Y4InTe2Se (space group P2/m); r2SCAN+rVV10; bare Drude plasma energy: 3.33 eV; lowest bare plasma energy over all polarisations: 2.99 eV; lowest plasmon frequency: 14.21 eV; solar absorptance of an opaque sample: 58 %; visible light transmittance of a 10 nm film: 45 %; width of the energy range where the principal components of Re ε differ in sign: 0.00 eV
Ti3CrCo2 (space group P4/mmm); r2SCAN; bare Drude plasma energy: 3.68 eV; lowest bare plasma energy over all polarisations: 3.15 eV; lowest plasmon frequency: 16.07 eV; solar absorptance of an opaque sample: 46 %; visible light transmittance of a 10 nm film: 17 %; width of the energy range where the principal components of Re ε differ in sign: 0.00 eV
BaYPd10 (space group Pmmm); r2SCAN; bare Drude plasma energy: 3.89 eV; lowest bare plasma energy over all polarisations: 2.98 eV; lowest plasmon frequency: 7.38 eV; LSPR quality factor −ε′/ε″ (λ = 633 nm): 0.31; solar absorptance of an opaque sample: 38 %; visible light transmittance of a 10 nm film: 25 %
Mg4PtAu2 (space group R-3m); r2SCAN; bare Drude plasma energy: 5.48 eV; lowest bare plasma energy over all polarisations: 4.57 eV; lowest plasmon frequency: 9.14 eV; LSPR quality factor −ε′/ε″ (λ = 633 nm): 0.58; solar absorptance of an opaque sample: 31 %; visible light transmittance of a 10 nm film: 22 %
La3CTe2 (space group C2/c); r2SCAN+rVV10; bare Drude plasma energy: 2.61 eV; lowest bare plasma energy over all polarisations: 2.22 eV; lowest plasmon frequency: 1.04 eV; transparency window width above the plasmon energy: 0.27 eV; solar absorptance of an opaque sample: 68 %; visible light transmittance of a 10 nm film: 47 %
Mg6IrPt2 (space group P-3m1); r2SCAN; bare Drude plasma energy: 5.08 eV; lowest bare plasma energy over all polarisations: 4.87 eV; lowest plasmon frequency: 13.74 eV; LSPR quality factor −ε′/ε″ (λ = 633 nm): 0.48; solar absorptance of an opaque sample: 33 %; visible light transmittance of a 10 nm film: 27 %
PdPtAgAu (space group R3m); r2SCAN; bare Drude plasma energy: 5.87 eV; lowest bare plasma energy over all polarisations: 4.67 eV; lowest plasmon frequency: 22.33 eV; LSPR quality factor −ε′/ε″ (λ = 633 nm): 0.77; solar absorptance of an opaque sample: 29 %; visible light transmittance of a 10 nm film: 27 %
Mg4Ir2InSn (space group P-6m2); r2SCAN; bare Drude plasma energy: 4.85 eV; lowest bare plasma energy over all polarisations: 3.43 eV; lowest plasmon frequency: 13.70 eV; LSPR quality factor −ε′/ε″ (λ = 633 nm): 0.24; solar absorptance of an opaque sample: 44 %; visible light transmittance of a 10 nm film: 37 %
BaZn2Sn2 (space group I4/mmm); r2SCAN; bare Drude plasma energy: 3.58 eV; lowest bare plasma energy over all polarisations: 2.73 eV; lowest plasmon frequency: 11.70 eV; solar absorptance of an opaque sample: 44 %; visible light transmittance of a 10 nm film: 17 %; width of the energy range where the principal components of Re ε differ in sign: 0.00 eV
Nb6WPt (space group I4/mmm); r2SCAN; bare Drude plasma energy: 4.95 eV; lowest bare plasma energy over all polarisations: 4.33 eV; lowest plasmon frequency: 11.95 eV; LSPR quality factor −ε′/ε″ (λ = 633 nm): 0.36; solar absorptance of an opaque sample: 31 %; visible light transmittance of a 10 nm film: 16 %
W2Al (space group P-3m1); r2SCAN; bare Drude plasma energy: 6.13 eV; lowest bare plasma energy over all polarisations: 5.57 eV; lowest plasmon frequency: 22.33 eV; solar absorptance of an opaque sample: 45 %; visible light transmittance of a 10 nm film: 22 %; width of the energy range where the principal components of Re ε differ in sign: 0.00 eV
Sc3Pt4 (space group R-3); r2SCAN; bare Drude plasma energy: 3.11 eV; lowest plasmon frequency: 12.02 eV; LSPR quality factor −ε′/ε″ (λ = 633 nm): 0.13; solar absorptance of an opaque sample: 40 %; visible light transmittance of a 10 nm film: 27 %; width of the energy range where the principal components of Re ε differ in sign: 0.00 eV
MgRhPt (space group Imma); r2SCAN; bare Drude plasma energy: 5.01 eV; lowest bare plasma energy over all polarisations: 4.90 eV; LSPR quality factor −ε′/ε″ (λ = 633 nm): 0.61; solar absorptance of an opaque sample: 29 %; visible light transmittance of a 10 nm film: 21 %; width of the energy range where the principal components of Re ε differ in sign: 0.00 eV
Sc4RhAu2Zn (space group R-3m); r2SCAN; bare Drude plasma energy: 4.57 eV; lowest bare plasma energy over all polarisations: 4.01 eV; lowest plasmon frequency: 12.30 eV; LSPR quality factor −ε′/ε″ (λ = 633 nm): 0.31; solar absorptance of an opaque sample: 41 %; visible light transmittance of a 10 nm film: 46 %
GdRh2In (space group P4/mmm); r2SCAN; bare Drude plasma energy: 2.79 eV; lowest bare plasma energy over all polarisations: 2.63 eV; lowest plasmon frequency: 12.59 eV; interband threshold energy E_ib: 0.39 eV; LSPR quality factor −ε′/ε″ (λ = 633 nm): 0.00; solar absorptance of an opaque sample: 44 %
La5Rh2Au5 (space group C2/m); r2SCAN; bare Drude plasma energy: 2.94 eV; lowest bare plasma energy over all polarisations: 2.41 eV; lowest plasmon frequency: 11.54 eV; LSPR quality factor −ε′/ε″ (λ = 633 nm): 0.05; solar absorptance of an opaque sample: 43 %; visible light transmittance of a 10 nm film: 29 %
LaIrSn2 (space group Immm); r2SCAN; bare Drude plasma energy: 2.76 eV; lowest bare plasma energy over all polarisations: 1.75 eV; lowest plasmon frequency: 13.93 eV; solar absorptance of an opaque sample: 51 %; visible light transmittance of a 10 nm film: 28 %; width of the energy range where the principal components of Re ε differ in sign: 0.00 eV
Ti3In2Al (space group P4/mmm); r2SCAN; bare Drude plasma energy: 3.30 eV; lowest bare plasma energy over all polarisations: 1.41 eV; lowest plasmon frequency: 14.49 eV; solar absorptance of an opaque sample: 46 %; visible light transmittance of a 10 nm film: 27 %; width of the energy range where the principal components of Re ε differ in sign: 0.00 eV
SrIr2Zn2B (space group P4/mmm); r2SCAN; bare Drude plasma energy: 3.93 eV; lowest bare plasma energy over all polarisations: 3.57 eV; lowest plasmon frequency: 14.71 eV; solar absorptance of an opaque sample: 55 %; visible light transmittance of a 10 nm film: 39 %; width of the energy range where the principal components of Re ε differ in sign: 0.00 eV
SrCaLa2Co (space group P4/mmm); r2SCAN; bare Drude plasma energy: 2.58 eV; lowest bare plasma energy over all polarisations: 2.43 eV; lowest plasmon frequency: 9.70 eV; LSPR quality factor −ε′/ε″ (λ = 633 nm): 0.04; solar absorptance of an opaque sample: 42 %; visible light transmittance of a 10 nm film: 27 %
SrIn4Ga2 (space group Cmmm); r2SCAN; bare Drude plasma energy: 5.87 eV; lowest bare plasma energy over all polarisations: 5.46 eV; lowest plasmon frequency: 11.42 eV; LSPR quality factor −ε′/ε″ (λ = 633 nm): 0.78; solar absorptance of an opaque sample: 24 %; visible light transmittance of a 10 nm film: 16 %
Sc2Pt2Ga3Al (space group Cm); r2SCAN; bare Drude plasma energy: 4.12 eV; lowest bare plasma energy over all polarisations: 3.35 eV; lowest plasmon frequency: 15.86 eV; LSPR quality factor −ε′/ε″ (λ = 633 nm): 0.04; solar absorptance of an opaque sample: 44 %; visible light transmittance of a 10 nm film: 24 %
LaAg2GaSn (space group P4/nmm); r2SCAN; bare Drude plasma energy: 4.68 eV; lowest bare plasma energy over all polarisations: 4.03 eV; lowest plasmon frequency: 11.46 eV; LSPR quality factor −ε′/ε″ (λ = 633 nm): 0.10; solar absorptance of an opaque sample: 41 %; visible light transmittance of a 10 nm film: 31 %
La2NF2 (space group P-3m1); r2SCAN+rVV10; bare Drude plasma energy: 3.42 eV; lowest bare plasma energy over all polarisations: 1.37 eV; lowest plasmon frequency: 1.93 eV; interband threshold energy E_ib: 0.49 eV; transparency window width above the plasmon energy: 0.57 eV; solar absorptance of an opaque sample: 64 %
Cu2Au2Sn (space group P4/mbm); r2SCAN; bare Drude plasma energy: 6.61 eV; lowest bare plasma energy over all polarisations: 6.50 eV; lowest plasmon frequency: 12.11 eV; LSPR quality factor −ε′/ε″ (λ = 633 nm): 0.95; solar absorptance of an opaque sample: 23 %; visible light transmittance of a 10 nm film: 25 %
RhPdZnGa (space group F-43m); r2SCAN; bare Drude plasma energy: 5.93 eV; lowest plasmon frequency: 14.02 eV; LSPR quality factor −ε′/ε″ (λ = 633 nm): 0.11; solar absorptance of an opaque sample: 41 %; visible light transmittance of a 10 nm film: 32 %; average imaginary part of the interband relative permittivity (800–2500 nm): 19
Zr2PdAl6 (space group P-3m1); r2SCAN; bare Drude plasma energy: 3.13 eV; lowest bare plasma energy over all polarisations: 2.82 eV; lowest plasmon frequency: 16.81 eV; solar absorptance of an opaque sample: 41 %; visible light transmittance of a 10 nm film: 20 %; width of the energy range where the principal components of Re ε differ in sign: 0.00 eV
La3Mg4Ge4 (space group Immm); r2SCAN; bare Drude plasma energy: 2.36 eV; lowest bare plasma energy over all polarisations: 2.19 eV; lowest plasmon frequency: 13.17 eV; solar absorptance of an opaque sample: 53 %; visible light transmittance of a 10 nm film: 25 %; width of the energy range where the principal components of Re ε differ in sign: 0.00 eV
Ca2YNi4Ga2 (space group C2/m); r2SCAN; bare Drude plasma energy: 4.14 eV; lowest bare plasma energy over all polarisations: 3.06 eV; lowest plasmon frequency: 12.51 eV; LSPR quality factor −ε′/ε″ (λ = 633 nm): 0.35; solar absorptance of an opaque sample: 38 %; visible light transmittance of a 10 nm film: 32 %
BaCuZn (space group C2/m); r2SCAN; bare Drude plasma energy: 3.41 eV; lowest bare plasma energy over all polarisations: 2.32 eV; lowest plasmon frequency: 9.13 eV; LSPR quality factor −ε′/ε″ (λ = 633 nm): 0.59; solar absorptance of an opaque sample: 38 %; visible light transmittance of a 10 nm film: 39 %
BaPtCuAl5 (space group Imm2); r2SCAN; bare Drude plasma energy: 4.81 eV; lowest bare plasma energy over all polarisations: 4.28 eV; lowest plasmon frequency: 12.92 eV; solar absorptance of an opaque sample: 40 %; visible light transmittance of a 10 nm film: 20 %; width of the energy range where the principal components of Re ε differ in sign: 0.00 eV
Sc6SnSi2Se3 (space group C2/m); r2SCAN; bare Drude plasma energy: 2.42 eV; lowest bare plasma energy over all polarisations: 2.16 eV; lowest plasmon frequency: 16.45 eV; solar absorptance of an opaque sample: 55 %; visible light transmittance of a 10 nm film: 35 %; width of the energy range where the principal components of Re ε differ in sign: 0.00 eV